DFT results

Q: What does r²SCAN+rVV10 give for Rb3AgU2Se6 (C2/m)?
A: The plasma frequency is 0.37 eV, the rms Fermi velocity is 1.11 ×10⁵ m/s, the resistivity times mean free path is 438 ×10⁻¹⁶ Ω m², the lowest plasma frequency is 0.05 eV, the highest plasma frequency is 0.51 eV and the resistivity times mean free path along best axis is 233 ×10⁻¹⁶ Ω m².

Task: estimate the r2SCAN result for Fr3Au4 (Cmcm, #63).
Answer: plasma frequency 2.91 eV, rms Fermi velocity 7.84 ×10⁵ m/s, resistivity times mean free path 47.0 ×10⁻¹⁶ Ω m², lowest plasma frequency 1.37 eV, highest plasma frequency 4.27 eV and resistivity times mean free path along best axis 23.4 ×10⁻¹⁶ Ω m²

Task: estimate the r2SCAN result for Ti5VGa6 (Immm, #71).
Answer: plasma frequency 3.22 eV, rms Fermi velocity 3.56 ×10⁵ m/s, resistivity times mean free path 18.2 ×10⁻¹⁶ Ω m², lowest plasma frequency 2.64 eV, highest plasma frequency 3.66 eV and resistivity times mean free path along best axis 14.3 ×10⁻¹⁶ Ω m²

Q: What does r2SCAN give for L12 VPd3?
A: The plasma frequency is 3.67 eV, the rms Fermi velocity is 2.76 ×10⁵ m/s and the resistivity times mean free path is 11.2 ×10⁻¹⁶ Ω m².

Q: What does r²SCAN+rVV10 give for Sr3Pt2Sb3 (Cmcm)?
A: The plasma frequency is 2.71 eV, the rms Fermi velocity is 5.25 ×10⁵ m/s, the resistivity times mean free path is 37.0 ×10⁻¹⁶ Ω m², the lowest plasma frequency is 2.20 eV, the highest plasma frequency is 3.38 eV and the resistivity times mean free path along best axis is 25.5 ×10⁻¹⁶ Ω m².

Task: estimate the r2SCAN result for ScHf2ZnN (P4/mmm).
Answer: plasma frequency 4.01 eV, rms Fermi velocity 4.98 ×10⁵ m/s, resistivity times mean free path 15.4 ×10⁻¹⁶ Ω m², lowest plasma frequency 4.00 eV, highest plasma frequency 4.02 eV and resistivity times mean free path along best axis 15.4 ×10⁻¹⁶ Ω m²

Task: estimate the r²SCAN+rVV10 result for BaTe3 (Pmm2, #25).
Answer: plasma frequency 3.02 eV, rms Fermi velocity 8.32 ×10⁵ m/s, resistivity times mean free path 50.2 ×10⁻¹⁶ Ω m², lowest plasma frequency 0.25 eV, highest plasma frequency 3.97 eV and resistivity times mean free path along best axis 31.1 ×10⁻¹⁶ Ω m²

Q: What does r2SCAN give for La3Rh4Sn4 (I-43m, #217)?
A: The plasma frequency is 1.54 eV, the rms Fermi velocity is 2.15 ×10⁵ m/s, the resistivity times mean free path is 51.8 ×10⁻¹⁶ Ω m² and the spin polarisation of current is 28 %.

Q: What does r2SCAN give for Mg8Ru (I4/mmm, #139)?
A: The plasma frequency is 3.99 eV, the rms Fermi velocity is 6.58 ×10⁵ m/s, the resistivity times mean free path is 21.8 ×10⁻¹⁶ Ω m², the lowest plasma frequency is 3.82 eV, the highest plasma frequency is 4.31 eV and the resistivity times mean free path along best axis is 19.8 ×10⁻¹⁶ Ω m².

Task: estimate the r2SCAN result for HfZr2Si2 (P4/mbm, #127).
Answer: plasma frequency 3.38 eV, rms Fermi velocity 3.36 ×10⁵ m/s, resistivity times mean free path 15.1 ×10⁻¹⁶ Ω m², lowest plasma frequency 3.10 eV, highest plasma frequency 3.86 eV and resistivity times mean free path along best axis 11.7 ×10⁻¹⁶ Ω m²

Q: What does r2SCAN give for Ti3NiIr2In2Al (Amm2, #38)?
A: The plasma frequency is 1.35 eV, the rms Fermi velocity is 2.40 ×10⁵ m/s, the resistivity times mean free path is 67.2 ×10⁻¹⁶ Ω m², the lowest plasma frequency is 0.78 eV, the highest plasma frequency is 2.00 eV and the resistivity times mean free path along best axis is 33.0 ×10⁻¹⁶ Ω m².

Q: What does r2SCAN give for V2Zn (Fmmm, #69)?
A: The plasma frequency is 4.92 eV, the rms Fermi velocity is 4.28 ×10⁵ m/s, the resistivity times mean free path is 9.57 ×10⁻¹⁶ Ω m², the lowest plasma frequency is 3.56 eV, the highest plasma frequency is 5.75 eV and the resistivity times mean free path along best axis is 7.05 ×10⁻¹⁶ Ω m².

Task: estimate the r2SCAN result for SrIr2As2 (I4/mmm, #139).
Answer: plasma frequency 4.38 eV, rms Fermi velocity 5.94 ×10⁵ m/s, resistivity times mean free path 15.9 ×10⁻¹⁶ Ω m², lowest plasma frequency 4.19 eV, highest plasma frequency 4.75 eV and resistivity times mean free path along best axis 13.6 ×10⁻¹⁶ Ω m²

Q: What does r²SCAN+rVV10 give for CaCoB (P4/nmm, #129)?
A: The plasma frequency is 1.66 eV, the rms Fermi velocity is 3.30 ×10⁵ m/s, the resistivity times mean free path is 65.1 ×10⁻¹⁶ Ω m², the lowest plasma frequency is 1.30 eV, the highest plasma frequency is 1.82 eV and the resistivity times mean free path along best axis is 54.7 ×10⁻¹⁶ Ω m².

Q: What does r2SCAN give for Ti5NbC3 (C2/m, #12)?
A: The plasma frequency is 3.12 eV, the rms Fermi velocity is 2.97 ×10⁵ m/s, the resistivity times mean free path is 16.1 ×10⁻¹⁶ Ω m², the lowest plasma frequency is 2.87 eV, the highest plasma frequency is 3.34 eV and the resistivity times mean free path along best axis is 13.7 ×10⁻¹⁶ Ω m².

Q: What does r²SCAN+rVV10 give for CaMgBi (I4/mmm, #139)?
A: The plasma frequency is 1.96 eV, the rms Fermi velocity is 4.77 ×10⁵ m/s, the resistivity times mean free path is 62.9 ×10⁻¹⁶ Ω m², the lowest plasma frequency is 1.85 eV, the highest plasma frequency is 2.17 eV and the resistivity times mean free path along best axis is 53.9 ×10⁻¹⁶ Ω m².

Q: What does r2SCAN give for Li2ZnGa (F-43m, #216)?
A: The plasma frequency is 7.46 eV, the rms Fermi velocity is 11.6 ×10⁵ m/s and the resistivity times mean free path is 10.4 ×10⁻¹⁶ Ω m².

Task: estimate the r2SCAN result for YIrB4 (I4/mmm, #139).
Answer: plasma frequency 2.16 eV, rms Fermi velocity 3.69 ×10⁵ m/s, resistivity times mean free path 41.6 ×10⁻¹⁶ Ω m², lowest plasma frequency 2.14 eV, highest plasma frequency 2.17 eV and resistivity times mean free path along best axis 40.6 ×10⁻¹⁶ Ω m²

Task: estimate the r2SCAN result for Nb2V4Ga3C3 (C2/c, #15).
Answer: plasma frequency 3.01 eV, rms Fermi velocity 2.76 ×10⁵ m/s, resistivity times mean free path 16.4 ×10⁻¹⁶ Ω m², lowest plasma frequency 1.83 eV, highest plasma frequency 3.46 eV and resistivity times mean free path along best axis 12.8 ×10⁻¹⁶ Ω m²

Task: estimate the r2SCAN result for EuYbSi4N7 (P63mc, #186).
Answer: plasma frequency 0.45 eV, rms Fermi velocity 0.38 ×10⁵ m/s, resistivity times mean free path 99.2 ×10⁻¹⁶ Ω m², lowest plasma frequency 0.07 eV, highest plasma frequency 0.55 eV and resistivity times mean free path along best axis 67.2 ×10⁻¹⁶ Ω m²

Q: What does r2SCAN give for Ca3Pt2In3 (P-62m, #189)?
A: The plasma frequency is 4.42 eV, the rms Fermi velocity is 5.40 ×10⁵ m/s, the resistivity times mean free path is 16.8 ×10⁻¹⁶ Ω m², the lowest plasma frequency is 3.97 eV, the highest plasma frequency is 5.21 eV and the resistivity times mean free path along best axis is 12.1 ×10⁻¹⁶ Ω m².

Task: estimate the r2SCAN result for Sc4Co3In (P4/mmm, #123).
Answer: plasma frequency 3.63 eV, rms Fermi velocity 5.49 ×10⁵ m/s, resistivity times mean free path 22.3 ×10⁻¹⁶ Ω m², lowest plasma frequency 2.86 eV, highest plasma frequency 3.96 eV and resistivity times mean free path along best axis 18.2 ×10⁻¹⁶ Ω m²

Q: What does r2SCAN give for Ba2NiRhZn6 (R-3m, #166)?
A: The plasma frequency is 2.61 eV, the rms Fermi velocity is 3.91 ×10⁵ m/s, the resistivity times mean free path is 30.2 ×10⁻¹⁶ Ω m², the lowest plasma frequency is 2.22 eV, the highest plasma frequency is 3.25 eV and the resistivity times mean free path along best axis is 20.7 ×10⁻¹⁶ Ω m².

Q: What does r2SCAN give for Mg2IrGa3 (R-3m, #166)?
A: The plasma frequency is 5.19 eV, the rms Fermi velocity is 6.87 ×10⁵ m/s, the resistivity times mean free path is 13.8 ×10⁻¹⁶ Ω m², the lowest plasma frequency is 5.06 eV, the highest plasma frequency is 5.25 eV and the resistivity times mean free path along best axis is 13.5 ×10⁻¹⁶ Ω m².